Calculated properties

- 2H-cesium nickel fluoride: r2SCAN+U and HSE06 static relative permittivity 8
- Na6SbP (space group P-6m2): r2SCAN+rVV10 shifted to the HSE06 gap theoretical blueshift of the absorption onset from the bandgap 0.17 eV, direct absorption edge (α = 10 μm⁻¹) 2.28 eV, direct optical absorption coefficient α at λ = 589 nm 7.3 per μm, ideal solar cell efficiency η (thickness L = 0.5 μm, direct absorption) 24.9 %